NbWAl6 [Cmmm]
functional: PET-OMat-S (machine-learned potential)
lowest optical phonon at the zone centre (negative if imaginary): 96.32 cm⁻¹

osmium diselenide [P42/mnm, tetragonal]
functional: PBEsol
lowest optical phonon at the zone centre (negative if imaginary): -40.64 cm⁻¹